r2SCAN with HSE06 band edges gives a vacant oxygen site in beta-SbO2 (site 8f at 0.19 0.45 0.68, in the growth that favours it most) a formation energy at the VBM for charge state +2 of -1.54 eV, a formation energy at the VBM for charge state +1 of 0.21 eV, a formation energy at the VBM for charge state 0 of 1.65 eV, a formation energy at the VBM for charge state -1 of 4.14 eV and a formation energy at the VBM for charge state -2 of 6.76 eV. r2SCAN with HSE06 band edges predicts that oxygen-site chlorine in Na2PdO2 (Immm) (in the growth that favours it most) (remark: further charges may be stable) has a formation energy at the VBM for charge state +1 of 1.46 eV and a formation energy at the VBM for charge state 0 of 3.28 eV. r2SCAN+rVV10 with HSE06 band edges predicts that interstitial Br in α-TiNBr (Pmmn) (in equilibrium with the phases into which the crystal would decompose) has a formation energy at the VBM for charge state +1 of 1.69 eV, a formation energy at the VBM for charge state 0 of 2.97 eV and a formation energy at the VBM for charge state -1 of 3.87 eV.